Calculated properties

Q: What does PET-OMat-S+D3(BJ) (machine-learned potential) give for cubic perovskite cesium magnesium fluoride?
A: The cell volume (5 atoms) is 75.07 Å³.

Task: estimate the DFT-PBEsol result for rock-salt silicon carbide (No. 225).
Answer: cell volume (8 atoms) 66.10 Å³ and volume per atom 8.262 Å³

Q: What does r2SCAN+rVV10 give for HfCr2 (Fd-3m)?
A: The cell volume is 348.1 Å³ and the number of formula units Z is 8.

Q: What does DFT (r2SCAN) give for MgHfIrAl (No. 216)?
A: The cell volume is 259.7 Å³ and the number of atoms in the cell is 16.

Task: estimate the vdW-DF-C09 result for Ag3AsSe4 (No. 121).
Answer: cell volume 424.6 Å³ and number of atoms in the cell 16

Q: What does AM05 give for BaPbTi2O6 (No. 123)?
A: The cell volume (10 atoms) is 124.1 Å³ and the volume per atom is 12.41 Å³.

Q: What does SCAN give for cadmium telluride (CdTe)?
A: The cell volume is 276.3 Å³ and the number of atoms in the cell is 8.

Q: What does DFT-PBEsol give for Ti6IrAg (Pm-3)?
A: The cell volume (Z = 1) is 125.4 Å³.

Q: What does DFT-PBEsol give for CaGa2TiO6 (No. 146)?
A: The cell volume (hexagonal axes, 30 atoms) is 319.9 Å³ and the volume per atom is 10.66 Å³.

Q: What does r2SCAN+rVV10 give for ZrSiSe (I4/mmm)?
A: The cell volume is 664.9 Å³, the number of formula units Z is 12 and the volume per atom is 18.47 Å³.

Task: estimate the hybrid DFT (HSE06) result for Cu4TiS4 (No. 121).
Answer: cell volume 318.8 Å³ and number of atoms in the cell 18

Task: estimate the DFT-PBE result for Li3Y2Sb3 (No. 166).
Answer: cell volume (hexagonal axes, 24 atoms) 561.1 Å³ and volume per atom 23.38 Å³

Q: What does PET-OMAD-S (machine-learned potential) give for BiSb3 (R3m)?
A: The cell volume (hexagonal axes, Z = 3) is 372.2 Å³.

Task: estimate the EAM (force field) result for TaW2Mo (No. 35).
Answer: cell volume 130.0 Å³ and number of formula units Z 2

Task: estimate the r2SCAN+rVV10 result for Rb2AgTaTe4 (No. 70).
Answer: cell volume 2422 Å³ and number of atoms in the cell 64

Task: estimate the DFT (r2SCAN) result for MgHgTe2 (No. 115).
Answer: cell volume 138.4 Å³ and number of formula units Z 1

Q: What does rVV10 give for In2TeS4 (No. 12)?
A: The cell volume (Z = 2) is 374.3 Å³.

Q: What does DFT (r2SCAN) give for Sc2GeSiO7 (Cm)?
A: The cell volume is 263.3 Å³, the number of formula units Z is 2 and the volume per atom is 11.97 Å³.

Q: What does DFT (r2SCAN) give for Rb3LiF4 (No. 167)?
A: The cell volume (hexagonal axes) is 930.2 Å³, the number of formula units Z is 6 and the volume per atom is 19.38 Å³.

Task: estimate the DFT (r2SCAN) result for ordered Hf0.5Zr0.5CoH3 (No. 38).
Answer: cell volume (20 atoms) 156.8 Å³ and volume per atom 7.840 Å³

Q: What does DFT (r2SCAN) give for SrCaSn (Pnma)?
A: The cell volume is 420.0 Å³, the number of formula units Z is 4 and the volume per atom is 35.00 Å³.

Task: estimate the r2SCAN+rVV10 result for antimony trifluoride (SbF3) (No. 62).
Answer: cell volume 244.0 Å³ and number of atoms in the cell 16

Task: estimate the DFT (r2SCAN) result for MgInVCl6 (No. 149).
Answer: cell volume 231.6 Å³, number of atoms in the cell 9 and volume per atom 25.73 Å³

Q: What does r2SCAN+rVV10 give for BaIrAsO6 (No. 149)?
A: The cell volume (Z = 1) is 128.6 Å³ and the volume per atom is 14.29 Å³.